Calculated properties

We ran hybrid DFT (HSE06) on La3Ru2Ge3 [C2/m] and found that its volume of the conventional unit cell (Z = 2) is 378.8 Å³.
When NaVSe2 [R-3m] is calculated with DFT-PBEsol, the conventional cell volume (hexagonal axes, Z = 3) is 243.0 Å³ and the volume per atom is 20.25 Å³.
When Sr2CoO3 [Immm] is calculated with DFT (r2SCAN), the unit cell volume is 172.1 Å³ and the number of formula units Z is 2.
When Cs2NaAlAs2 [Ibam] is calculated with r²SCAN+rVV10, the unit cell volume (24 atoms) is 727.9 Å³.
When TiVB4 [P6/mmm] is calculated with PET-MAD-S 1.6 (machine-learned potential), the volume of the conventional unit cell (6 atoms) is 48.64 Å³.
When AgPbAsS3 [P21/c] is calculated with hybrid DFT (HSE06), the cell volume is 578.9 Å³ and the number of formula units Z is 4.
When Cu2NiSn [Cmcm] is calculated with PET-OMat-S (machine-learned potential), the cell volume (16 atoms) is 221.2 Å³ and the volume per atom is 13.82 Å³.
When LaLuSe3 [Pnma] is calculated with mBEEF, the unit-cell volume is 552.0 Å³ and the number of atoms in the cell is 20.
When Ge3Pb2C3 [Fmm2] is calculated with DFT (LDA), the conventional cell volume (Z = 4) is 523.9 Å³ and the volume per atom is 16.37 Å³.
When MgAuBi [P63/mmc] is calculated with PET-OMAD-S (machine-learned potential), the cell volume V (Z = 2) is 133.7 Å³.
When B19 TiPd is calculated with LAK, the unit cell volume is 65.36 Å³, the number of atoms in the cell is 4 and the volume per atom is 16.34 Å³.
We ran r²SCAN+rVV10 on α-MnSe [Fm-3m] and found that its conventional cell volume (Z = 4) is 157.2 Å³ and its volume per atom is 19.65 Å³.